With PBEsol+DMFT, we obtain for a (001) thin film of trinickel phosphide (Ni3P) (about 10 Å thick, with Pt for the outermost Ni) a Sommerfeld coefficient γ of 5.012 mJ/(mol K²).
Calculations on Ni₁₂As₅ (No. 87) with r2SCAN yield a distance to the convex hull of 0.0 meV/atom, a cohesion energy of 4.35 eV atom⁻¹, a total density of states (TDOS) at E_F of 0.59 per eV per atom, a band-structure Sommerfeld coefficient γ_band of 23.8 mJ/(mol K²) and a density of 8.83 g/cm³.